orthorhombic intermetallic Sc₆Fe₂Al (Immm) / r2SCAN meta-GGA / shortest Fe–Fe bond length 2.17 Å / distance between the nearest scandium and iron atoms 2.63 Å / distance between the nearest scandium and aluminum atoms 2.88 Å